Computed values

According to PBEsol, Al$_{4}$GaAs$_{5}$ (Cm, monoclinic) has a volume of the conventional unit cell of 456.2 Å³ and a number of formula units Z of 2.

According to r2SCAN+rVV10, V2O5·3H2O (P1) has a volume of the conventional unit cell of 487.2 Å³, a number of atoms in the cell of 48 and a volume per atom of 10.15 Å³.

According to LDA, RbNa2SbO4 (I-42m) has a volume of the conventional unit cell of 255.8 Å³ and a number of formula units Z of 2.

At the r2SCAN+rVV10+SOC level, AgC$_{2}$N$_{3}$ (Pnma, orthorhombic) shows a volume of the conventional unit cell (Z = 4) of 329.3 Å³ and a volume per atom of 13.72 Å³.

According to r2SCAN, AgCuZnGeTe4 (I-4) has a volume of the conventional unit cell of 461.7 Å³, a number of formula units Z of 2 and a volume per atom of 28.86 Å³.

At the PET-OMat-S (machine-learned potential) level, weberite-type TaLa$_{3}$O$_{7}$ (Cmcm, orthorhombic) shows a volume of the conventional unit cell (44 atoms) of 670.5 Å³.

According to PBE+D3(BJ), Bi$_{4}$Sb$_{4}$S$_{6}$Te$_{3}$Se$_{3}$ (Pm, monoclinic) has a volume of the conventional unit cell of 544.5 Å³ and a number of atoms in the cell of 20.

According to PBE+D3(BJ), InSb3Te6 (Cm) has a volume of the conventional unit cell of 622.3 Å³ and a number of formula units Z of 2.

At the r2SCAN level, WIr$_{3}$O$_{8}$ (Immm, orthorhombic) shows a volume of the conventional unit cell of 264.1 Å³, a number of formula units Z of 2 and a volume per atom of 11.01 Å³.

At the r2SCAN level, La5YAu4Hg2 (I4mm) shows a volume of the conventional unit cell of 650.5 Å³ and a number of atoms in the cell of 24.

According to PBEsol, BiTi$_{2}$NaO$_{6}$ (R3, rhombohedral) has a volume of the conventional unit cell (hexagonal axes, 30 atoms) of 348.6 Å³.

At the r2SCAN+U level, MoCdNa$_{2}$F$_{8}$ (C2/m, monoclinic) shows a volume of the conventional unit cell (24 atoms) of 347.8 Å³.

At the r2SCAN level, Pd4Pt4Au (I4/mmm) shows a volume of the conventional unit cell of 276.7 Å³ and a number of atoms in the cell of 18.

At the r2SCAN level, orthorhombic MgSiN2 (Pna21) shows a volume of the conventional unit cell of 169.6 Å³, a number of atoms in the cell of 16 and a volume per atom of 10.60 Å³.

According to r2SCAN, Al$_{2}$CuCa (Cmcm, orthorhombic) has a volume of the conventional unit cell (16 atoms) of 307.4 Å³.

According to LDA, Sn$_{2}$CdZnSb$_{4}$ (I-4, tetragonal) has a volume of the conventional unit cell of 505.7 Å³ and a number of formula units Z of 2.